First-principles data

DFT (r2SCAN) predicts that AlCaN3Sn (space group R3m) has a unit cell volume (hexagonal axes, Z = 3) of 222.5 Å³ and a volume per atom of 12.36 Å³. DFT (r2SCAN) gives CHf2N2Ta2 (space group Imm2) a cell volume (Z = 2) of 177.9 Å³. MACE-MPA-0 (machine-learned potential) gives PbPd4Sc4Sn (space group P4/mnc) a unit-cell volume (20 atoms) of 393.2 Å³ and a volume per atom of 19.66 Å³. PBEsol+SOC gives trigonal Se (space group P3221) a volume of the conventional unit cell (3 atoms) of 72.29 Å³. MACE-MPA-0 (machine-learned potential) gives InAlSe3 (space group R-3c) a cell volume (hexagonal axes) of 704.3 Å³, a number of atoms in the cell of 30 and a volume per atom of 23.48 Å³. MACE-MPA-0 (machine-learned potential) gives AgCu2La2 (space group P4/mbm) a unit cell volume (10 atoms) of 237.5 Å³. DFT (r2SCAN) gives MoN5Zr4 (space group R-3m) a unit cell volume (hexagonal axes) of 350.0 Å³ and a number of formula units Z of 3. DFT (PBEsol) gives AlPSZn (space group R3m) a unit cell volume (hexagonal axes, 12 atoms) of 237.8 Å³ and a volume per atom of 19.82 Å³. MACE-MPA-0+D3(BJ) (machine-learned potential) gives Al3Ga6InP10 (space group P1) a volume of the unit cell of 415.6 Å³, a number of formula units Z of 1 and a volume per atom of 20.78 Å³. DFT (PBEsol) gives CdS3Zn2 (space group P31m) a unit cell volume of 251.2 Å³ and a number of atoms in the cell of 12. DFT (PBE) gives B5Mn3Zn9 (space group P-62m) a volume of the conventional unit cell of 195.8 Å³, a number of atoms in the cell of 17 and a volume per atom of 11.52 Å³. DFT (r2SCAN) predicts that CdMgSe6Si2 (space group C222) has a cell volume of 534.4 Å³ and a number of formula units Z of 2. hybrid DFT (HSE06) predicts that Nb2Ti (space group Cmmm) has a cell volume (Z = 4) of 211.0 Å³ and a volume per atom of 17.58 Å³. DFT (r2SCAN) predicts that CoSiY (space group P4/nmm) has a unit cell volume of 104.0 Å³ and a number of formula units Z of 2. DFT (r2SCAN) predicts that Ga2Ta3 (space group P4/mbm) has a volume of the conventional unit cell (10 atoms) of 164.2 Å³. DFT (PBE) predicts that GeO6Zr2 (space group P-3m1) has a unit cell volume (9 atoms) of 94.84 Å³ and a volume per atom of 10.54 Å³.